First-principles data

Calculations on V4CrNi [P4/mmm] with HSEsol yield a lowest optical phonon at the zone centre (negative if imaginary) of 83.95 cm⁻¹.